PET-MAD-S 1.6 (machine-learned potential) predicts that Mo5Nb3Ti (space group Imm2) has a unit cell volume of 298.4 Å³, a number of formula units Z of 2 and a volume per atom of 16.58 Å³.

MACE-MPA-0 (machine-learned potential) predicts that BePb4S5 (space group R-3m) has a volume of the conventional unit cell (hexagonal axes) of 711.0 Å³ and a number of formula units Z of 3.